DFT-HSE06 run on Hg3ZnBeTe5 [Pm], -1% (001) biaxial strain finished: maximum first-shell Hg–neighbour separation r_max = 2.813 Å, strain perpendicular to the (001) plane = 0.684 %